Calculated properties

PBE predicts that PtCd2 in No. 225 has a unit cell volume of 268.2 Å³, a number of atoms in the cell of 12 and a volume per atom of 22.35 Å³.